rocksalt chromium(III) nitride (Fm-3m) was studied in CHGNet 0.3.0 (machine-learned potential) (remark: not the ground state), where its cell volume (Z = 4) equals 71.97 Å³ and its volume per atom equals 8.996 Å³.

PbZn2I6 (R3m) was studied in PBE+D3(BJ), where its volume of the unit cell (hexagonal axes, 27 atoms) equals 926.0 Å³ and its volume per atom equals 34.30 Å³.

ZnAlON (Pna2_1) was studied in r2SCAN, where its unit cell volume (Z = 4) equals 177.1 Å³ and its volume per atom equals 11.07 Å³.

Within PBEsol, SrMg2Ag4 (I4/mmm) is found to have a conventional cell volume (14 atoms) of 288.7 Å³.

ordered KLi2Sb0.5As0.5 (Pmm2) was studied in r2SCAN, where its volume of the conventional unit cell equals 203.6 Å³ and its number of atoms in the cell equals 8.

MoRh (P-6m2) was studied in HSE06, where its unit cell volume equals 28.53 Å³ and its number of atoms in the cell equals 2.

Bi2MnTe4 (manganese bismuth telluride) (R-3m) was studied in MS2, where its unit cell volume (hexagonal axes, 21 atoms) equals 655.6 Å³.

CeOs4P12 (Im-3) was studied in HSE06+D3, where its unit cell volume (34 atoms) equals 504.9 Å³.

TiCrN (P4/nmm) was studied in HSE06, where its unit cell volume equals 60.49 Å³, its number of formula units Z equals 2 and its volume per atom equals 10.08 Å³.

Within PBE, LiB6 (F-43m) is found to have a volume of the unit cell of 425.6 Å³ and a number of formula units Z of 8.

PdTi7Si16O46(O2) (P2) was studied in r2SCANh, where its cell volume (72 atoms) equals 843.8 Å³.

Sc2AgAuAl2 (P3) was studied in r2SCAN, where its unit cell volume (Z = 3) equals 332.4 Å³.

Ti2TaNbN4 (I4/mmm) was studied in HSE06, where its unit cell volume equals 159.4 Å³, its number of formula units Z equals 2 and its volume per atom equals 9.961 Å³.

ZnSi2PN5 (Cmc2_1) was studied in r2SCAN, where its unit-cell volume (36 atoms) equals 376.6 Å³ and its volume per atom equals 10.46 Å³.

Within r2SCAN, La3NbO4Se2F2 (Pnma) is found to have a volume of the unit cell (48 atoms) of 826.6 Å³.

Within PBEsol, Zr2TiPt2Ni (P21/m) is found to have a volume of the unit cell (12 atoms) of 203.7 Å³.

YNiBC (P4/nmm) was studied in r2SCAN+rVV10, where its unit-cell volume equals 95.60 Å³ and its number of atoms in the cell equals 8.

SiBr2Cl (C2/m) was studied in r2SCAN+D4, where its volume of the unit cell (16 atoms) equals 521.6 Å³.

Within optB88-vdW, rhombohedral UCaO4 is found to have a cell volume V (hexagonal axes, 18 atoms) of 231.9 Å³.

PdPtSe4 (P2_1/c) was studied in MACE-MPA-0 (machine-learned potential), where its unit cell volume equals 241.7 Å³ and its number of atoms in the cell equals 12.

Sm3B2N4 (Immm) was studied in PBE, where its unit cell volume (18 atoms) equals 233.1 Å³.

laurionite-type SrHOI was studied in PBEsol, where its unit cell volume (Z = 4) equals 342.1 Å³.

Within PET-OMat-S (machine-learned potential), NiAgZn4 (C2/m) is found to have a unit cell volume (12 atoms) of 171.7 Å³.

Within HSEsol, Ca5Te4Se (I-4m2) is found to have a cell volume V of 727.6 Å³ and a number of atoms in the cell of 20.